Simulation summary

We ran DFT (r2SCAN) on La₂CoNi₃As₄ (space group P4̄m2) and found that its bulk modulus is 120 GPa. When Sr₂Ni₂Cu (space group P3̄m1) is calculated with DFT (r2SCAN), the bulk modulus is 38 GPa. We ran DFT (r2SCAN) on Ag₄TeSe₂ (space group C2/m) and found that its bulk modulus is 38 GPa. When ScGa₂AlO₆ (space group C2/m) is calculated with MACE-MPA-0+D3(BJ) (machine-learned potential) (remark: doubtful: the cell is unstable against strain in DFT), the bulk modulus is 182 GPa. When Be₂SnSiP₄ (space group I4̄) is calculated with PET-OMAD-S (machine-learned potential), the bulk modulus is 83 GPa. We ran r²SCAN+rVV10 on LaRhBi2 (space group P4/nmm) and found that its bulk modulus is 70 GPa. We ran r²SCAN+rVV10 on K₂Sn₂O₃ (space group I2₁3) and found that its bulk modulus is 30 GPa. When La₂Ag₃InAl₄ (space group P4̄m2) is calculated with DFT (r2SCAN), the bulk modulus is 79 GPa. When WNi₆Cu (space group P4/mmm) is calculated with DFT (r2SCAN), the bulk modulus is 235 GPa. When U₄Os₇B₆ (space group Im3̄m) is calculated with DFT (r2SCAN), the bulk modulus is 256 GPa. We ran DFT (PBEsol) on Ba₄O₃F₂ (space group C2/m) and found that its bulk modulus is 53 GPa. When Ca₂CoPtN (space group P4/mmm) is calculated with DFT (r2SCAN), the bulk modulus is 91 GPa. When Li₂TeO₄ (space group P4₁22) is calculated with DFT (r2SCAN), the bulk modulus is 75 GPa. We ran r²SCAN+rVV10 on Tl₃Y₂SbS₆ (space group C2/m) and found that its bulk modulus is 52 GPa. We ran DFT (r2SCAN) on huntite-type GdAl₃(BO₃)₄ and found that its bulk modulus is 204 GPa. When W₂NiPt₈ (space group C2/m) is calculated with DFT (r2SCAN), the bulk modulus is 265 GPa.